Simulation summary

Task: estimate the r2SCAN result for a gallium contact to AlGaSb<sub>2</sub>(001).
Answer: interface energy 0.49 J/m²

Q: What does r2SCAN give for a C<sub>49</sub>-TiSi<sub>2</sub> contact to indium arsenide (110)?
A: The interface energy is 0.67 J/m².

Task: estimate the r2SCAN result for a HfGa<sub>3</sub> contact to zinc sulfide (001).
Answer: interface energy 0.41 J/m²

Q: What does r2SCAN give for a Pd<sub>3</sub>B contact to gallium nitride (000-1)?
A: The interface energy is 1.33 J/m².